Simulation summary

monoclinic Au$_2$TeS (#8) / HSE06 / calculated band gap with spin-orbit coupling: 0.00 eV
Y6Rh2AsTe3 (C2/m) / r2SCAN+rVV10 / states at Fermi level with spin-orbit coupling: 0.56 per eV per atom
monoclinic AgFeO(SeO$_3$) (#14) / r2SCAN+U+rVV10 / volume: 12.3 Å³/atom
orthorhombic intermetallic Sc$_5$Pt$_2$ (#72) / r2SCAN / interband ε2 (0.5 eV): 26 / interband ε2 (0.75 eV): 30 / interband ε2 (1 eV): 23 / interband ε2 (1.25 eV): 27 / interband ε2 (1.5 eV): 24 / interband ε2 (2 eV): 17
Gd5Ru2 (C2/c) / r2SCAN / magnetisation: 2.33 T / spin polarisation at Fermi level: 31 %
tetragonal Ca$_2$NiPt$_3$Ge$_4$ (calcium nickel platinum germanide) (#115) / r2SCAN / interband ε2 (0.5 eV): 70 / interband ε2 (0.75 eV): 58 / interband ε2 (1 eV): 37 / interband ε2 (1.25 eV): 28 / interband ε2 (1.5 eV): 24 / interband ε2 (2 eV): 12
Sc2MgZn16 (R3m) / r2SCAN / mean Bader basin volume (Sc): 13.0 Å³ / mean Bader basin volume (Mg): 6.0 Å³ / mean Bader basin volume (Zn): 16.0 Å³
orthorhombic intermetallic TaNb$_6$Ru$_5$ (#65) / r2SCAN / net spin moment (with spin-orbit coupling): 0.00 μB per formula unit
tetragonal LiCd$_2$InSe$_4$ (lithium cadmium indium selenide) (#121) / AM05 / formation energy: -0.72 eV/atom
trigonal Sc$_4$C (scandium carbide) (#164) / r2SCAN / mean Bader charge (C): -2.30 e
CoRh4 (I4/m) / SevenNet-0 (machine-learned potential) / elastic constant C44: 105.7 GPa / Poisson's ratio (Hill average): 0.377 / longitudinal speed of sound in a polycrystal: 5.425 km/s / transverse speed of sound in a polycrystal: 2.412 km/s / elastic Debye temperature: 339.1 K
orthorhombic intermetallic Ca$_2$In$_5$Bi (#55) / r2SCAN / volume: 26.8 Å³/atom